| Compound | Symmetry | Case | Theory | Remark | Result |
|---|---|---|---|---|---|
| BiSbSe2S | C2/m | - | r²SCAN+D4 | with spin-orbit coupling | energy above competing phases 39 meV/atom |
| Ag$_{3}$Ca$_{3}$AsSb$_{2}$ | P$\bar{6}$2m, hexagonal | (10$\bar{1}$0) surface plane, 12.7 Å film | DFT (r2SCAN) | - | surface energy 0.9 J/m² |
| Mg2Ir2Ga | Immm | - | DFT (r2SCAN) | - | elastic constant (C44) 34.0 GPa; elastic constant (C55) 51.5 GPa; elastic constant (C66) 72.3 GPa |
| P63/mmc Pt2B(0001) on I4/mcm Nb5Ge3(110) | - | - | r²SCAN+rVV10 | - | work of separation 4.41 J/m²; shortest distance across 2.57 Å; contact potential 1.52 eV |
| CsLuMnSe3 | Cmcm | - | r²SCAN+rVV10 | - | electrons per atom (filled shells, Cs 5p) 6.0; band centre from the valence band top (filled shells, Cs 5p) -8.07 eV; electrons per atom (filled shells, Lu 5d) 1.9; electrons per atom (filled shells, Lu 4f) 14; band centre from the valence band top (filled shells, Lu 4f) -4.33 eV; electrons per atom (filled shells, Mn 3d) 5.4 |
| Sc3RhIn3Si2 | P-62m | - | DFT (r2SCAN) | - | absorption of a small sphere in water (400 to 700 nm) 9.9 μm²/μm³; absorption of a small sphere in water (700 to 1350 nm) 4.1 μm²/μm³ |
| Li3In(PO4)2 | C2/m | - | DFT (r2SCAN) | - | electron density of states mass 0.62 m_e; effective density of conduction states at 300 K 1.2e+19 per cm³; distance to the next conduction band 3.38 eV; hole mass 2.3 m_e; hole density of states mass 2.5 m_e; effective density of valence states at 300 K 1e+20 per cm³ |
| Au$_{3}$La$_{2}$Si | Fmmm, orthorhombic | - | DFT (r2SCAN) | - | nearest neighbours (Au–Si) 2.48 Å; nearest neighbours (La–Au) 3.24 Å |
| Pt$_{2}$MnTi | Pmmm, orthorhombic | - | DFT (r2SCAN) | - | field gradient Vzz (Ti) 0.59 ×10²¹ V/m²; field gradient's asymmetry (Ti) 0.83; quadrupole coupling size (Ti) 3.50 MHz; highest NQR line (Ti) 0.694 MHz; field gradient Vzz (Mn) -1.42 ×10²¹ V/m²; field gradient's asymmetry (Mn) 0.58 |
| Zn$_{3}$Mg$_{2}$S$_{4}$Te | R3m, rhombohedral | +1.5% biaxial strain in the (0001) plane, other dimensions held | hybrid DFT (HSE06) | - | lowest optical phonon at the zone centre (negative if imaginary) 33.29 cm⁻¹ |
| ReTaBaNaO$_{6}$ | F$\bar{4}$3m, cubic | (100) surface plane | DFT (r2SCAN) | - | surface energy 1.3 J/m² |
| Ba$_{2}$NBr | R$\bar{3}$m, rhombohedral | - | hybrid DFT (HSE06) | - | computed band gap 1.9 eV |
| GaCu$_{2}$BaSe$_{4}$ | I$\bar{4}$2m, tetragonal | neutral antisite Ga on the Cu sublattice (GaCu), 32-atom cell | WC | - | density of states within about 0.4 eV of the Fermi level 0.261 states/eV per atom |
| Fe$_{3}$Hf$_{2}$Ge | P6$_{3}$/mmc, hexagonal | - | DFT (r2SCAN) | - | mean Bader charge (Hf) 1.35 e; mean Bader charge (Fe) -0.56 e; mean Bader charge (Ge) -1.00 e |
| CdZn4S4Te | R3m | - | Stillinger-Weber (force field) | without LO-TO splitting | highest zone-center phonon 447 cm⁻¹ |
| GaBiO$_{3}$ | Pnma, orthorhombic | - | DFT (r2SCAN) | - | density 9.30 g/cm³; energy above competing phases 74 meV/atom; cohesive energy 4.36 eV/atom |